{"compound": "La2NiPdSb2", "space_group": "P-6m2, #187", "method": "HSE06", "calculated energy band gap [eV]": 0.00}
{"compound": "CCl2F2 (R-12)", "space_group": "Fdd2, #43", "system": "at 4 GPa", "method": "B1WC", "calculated energy band gap [eV]": 7.30}